Simulation summary

Task: estimate the r2SCAN result for the 121Sb Mössbauer spectrum of Gd2Zn2SbAsO2 [P4mm].
Answer: isomer shift against InSb (Sb) 0.83 mm/s, quadrupole coupling (Sb) -3.96 mm/s, field gradient Vzz (Sb) 9.03 ×10²¹ V/m² and field gradient's asymmetry (Sb) 0.00